First-principles data

When La₂MgGeO₆ in P2₁/c is calculated with PBEsol, the magnetic moment is 0.00 μB per formula unit. When Nb3GeC in Cmcm is calculated with PBEsol, the total spin moment is 0.00 μB per formula unit. When EuIn2As2 in P63/mmc is calculated with PBE+D3(BJ)+U, the total spin moment is 7.00 μB/formula unit. We ran r2SCAN+rVV10 on Ag3ThI2Cl6 in C2/m and found that its net magnetisation per formula unit is 0.49 μ_B. When Eu₂Ir₂GaSn₃ in Cm is calculated with LDA, the net moment per formula unit is 13.61 μB. We ran r2SCAN on Li7O2BrCl2 in I4/mmm and found that its net magnetisation per formula unit is 0.00 μ_B. When Li₃PtGe₂ in I4₁/amd is calculated with r2SCAN, the total magnetic moment is 0.00 μB per formula unit. We ran r2SCAN on LaMn2SiC in Cmcm and found that its magnetic moment is 0.00 μB per formula unit. When Cu3VS3 in P2 is calculated with r2SCAN+rVV10, the net magnetic moment is 0.00 μB per formula unit. We ran r2SCAN on CsTlI2F4 in R-3m and found that its total magnetic moment is 0.00 μB/formula unit. We ran r2SCAN on Ca₂Rh₃Al in R-3m and found that its net magnetic moment is 0.00 μB per formula unit. When Hf₂N₂Te in P-3m1 is calculated with r2SCAN, the net magnetic moment is 0.00 μB per formula unit. When BeH₂ in I-4m2 is calculated with r2SCAN, the magnetic moment per formula unit is 0.00 μB. We ran r2SCAN on InNbF₆ in R-3 and found that its total spin moment per formula unit is 0.00 μB. We ran r2SCAN on WSiO₅ in Cc and found that its total moment μ_tot is 0.00 μB per formula unit. We ran r2SCAN+D4 on TmOBr in R-3m (remark: 4f moments left out) and found that its total spin moment is 0.00 μB per formula unit.